Within DFT-r2SCAN, Mg2Co3Si [P63/mmc] is found to have a real relative permittivity (n² − k²) at 633 nm of -5.8 and an imaginary dielectric function ε<sub>2</sub>(633 nm) of 22.
Within r²SCAN with HSE06 band edges, phosphorus incorporated on the carbon sublattice (P<sub>C</sub>) in trigonal Cs<sub>2</sub>PtC<sub>2</sub> [#164] is found to have an unpaired-electron count n<sub>unp</sub> at a net charge of +1 of 0.00, an unpaired-electron count n<sub>unp</sub> at a net charge of 0 of 1 and an unpaired-electron count n<sub>unp</sub> at a net charge of -1 of 0.00.